First-principles data

When hexagonal BaHfTe₂ (P6₃/mmc, No. 194) is calculated with r2SCAN+rVV10 (remark: the magnetic order is undecided), the magnetic moment is 0.15 μB/formula unit.

When Cs9Ni8O17 (Imm2) is calculated with r2SCAN+U, the total magnetic moment is 0.00 μB/formula unit.

When monoclinic Na₃GdBr₆ (P2₁/c, No. 14) is calculated with r2SCAN+rVV10 (remark: the magnetic order is undecided), the total spin moment is 7.0 μB/formula unit.

We ran HSE06 hybrid DFT on orthorhombic BaMgTe₂ (Fdd2, No. 43) and found that its net magnetic moment is 0.00 μB/formula unit.

We ran DFT (PBEsol) on Ca3VSe4 (Pm-3m) and found that its total spin moment is 0.00 μB per formula unit.

When Ca3MgAl8 (P-4m2) is calculated with r2SCAN meta-GGA, the magnetic moment is 0.00 μB per formula unit.

When tetragonal GdSc₂GaAl (P4₂nm, No. 102) is calculated with r2SCAN meta-GGA, the net moment per formula unit is 9.95 μB.

We ran r2SCAN meta-GGA on orthorhombic Ca₃Ti₃Cu₄ (Pmmn, No. 59) and found that its net moment per formula unit is 0.00 μB.

When La3YBi3 (P213) is calculated with r2SCAN+rVV10, the total spin moment per formula unit is 2.69 μB.

When hexagonal Ta₃V₇Si₆ (P6̄2m, No. 189) is calculated with r2SCAN meta-GGA, the total spin moment per formula unit is 3.17 μB.

We ran r2SCAN meta-GGA on tetragonal Ba₄I₃ClF₄ (P4mm, No. 99) and found that its total magnetic moment is 0.00 μB/formula unit.

When K2PdNi3O6 (C2/m) is calculated with PBE+U (remark: another spin order may be lower), the magnetic moment is 2.00 μB per formula unit.

We ran r2SCAN meta-GGA on orthorhombic TaMnCoIr (Pmmm, No. 47) and found that its magnetic moment per formula unit is 5.74 μB.

When hexagonal LaCrGe₃ (P6₃/mmc, No. 194) is calculated with vdW-DF-cx (remark: other calculations of this phase find no net moment), the total magnetic moment per formula unit is 1.34 μB.

We ran r2SCAN meta-GGA on tetragonal W₃Co₂Al (P4/mmm, No. 123) and found that its magnetic moment per formula unit is 0.00 μB.

We ran r2SCAN meta-GGA on trigonal Sc₃Ti₆N₈ (P3̄1m, No. 162) and found that its magnetic moment is 0.00 μB per formula unit.

We ran r2SCAN meta-GGA on triclinic In₂SiO₅ (P1̄, No. 2) and found that its magnetic moment per formula unit is 0.00 μB.

We ran r2SCAN meta-GGA on monoclinic BaCuPdF₆ (C2, No. 5) and found that its magnetic moment is 1.00 μB/formula unit.

We ran r2SCAN meta-GGA on rhombohedral SrTaO₃(SO₄) (R3̄m, No. 166) (remark: the magnetic order is undecided) and found that its magnetic moment per formula unit is 1.0 μB.

We ran r2SCAN meta-GGA on hexagonal Mn₄AlSiC₂ (P6̄m2, No. 187) and found that its net magnetic moment is 0.00 μB/formula unit.

When orthorhombic BiAsS₃ (P2₁2₁2₁, No. 19) is calculated with r2SCAN+rVV10, the total magnetic moment is 0.00 μB per formula unit.

We ran r2SCAN+rVV10 on trigonal Li₃Mn₂Cr₃Se₈ (P3̄m1, No. 164) and found that its total spin moment is 9.00 μB/formula unit.

We ran PBE+U on orthorhombic SrCrGe₂O₇ (Cmcm, No. 63) (remark: another spin order may be lower) and found that its magnetic moment is 2.00 μB/formula unit.

When tetragonal CoGeNS₂ (P4/mmm, No. 123) is calculated with r2SCAN+rVV10, the total magnetic moment is 0.00 μB per formula unit.

When rhombohedral NaNi₂NpO₆ (R3, No. 146) is calculated with r2SCAN+U, the net moment per formula unit is 0.00 μB.

We ran optB86b-vdW on trigonal Sn₂VMo₂Te₁₀ (P3̄m1, No. 164) (remark: another spin order may be lower) and found that its magnetic moment is 1.24 μB per formula unit.

We ran r2SCAN meta-GGA on tetragonal Tm₄Si₂O₇S₃ (I4₁/amd, No. 141) (remark: 4f moments left out) and found that its magnetic moment is 0.00 μB per formula unit.

When cubic VMn₂Ga (Fm3̄m, No. 225) is calculated with DFT (PBEsol) (remark: doubtful), the total spin moment per formula unit is 1.94 μB.

When tetragonal Co₅Al₄Si (P4/mmm, No. 123) is calculated with DFT (PBEsol), the total magnetic moment is 1.10 μB/formula unit.

We ran r2SCAN meta-GGA on rhombohedral YThP₂ (R3̄m, No. 166) and found that its total spin moment is 0.00 μB/formula unit.

When monoclinic Tl₃BiPu₂Se₆ (C2/m, No. 12) is calculated with r2SCAN+rVV10, the net moment per formula unit is 0.00 μB.

When NbTc (Pm-3m) is calculated with r2SCAN meta-GGA, the magnetic moment is 0.00 μB per formula unit.